r2SCAN+rVV10 gives Sn2TaSe6 (space group C2/m, no. 12) a R at λ = 450 nm of 31 %, a R at λ = 550 nm of 33 %, a R at λ = 633 nm of 38 % and a R at λ = 650 nm of 38 %.
r2SCAN+rVV10 gives ordered InSb0.5As0.5 (space group P-4m2, no. 115) a one-dimensional rms displacement of In atoms at 298 K of 0.120 Å, a one-dimensional rms displacement of Sb atoms at 298 K of 0.111 Å and a one-dimensional rms displacement of As atoms at 298 K of 0.109 Å.
In the lab, unstrained As2Te3 (C2/m) shows a band gap of 1.0 eV (298 K). HISS predicts that β-arsenic telluride (space group R-3m, no. 166) (-1.5% uniaxial strain along [0001]) has a calculated Eg of 0.5 eV.
DFT-r2SCAN gives Ba4Nd4Zn3PtO15 (space group P6_3mc, no. 186) a valence-band hole effective mass within the ab plane of 17 m₀ and a c-axis hole effective mass of 9.8 m₀.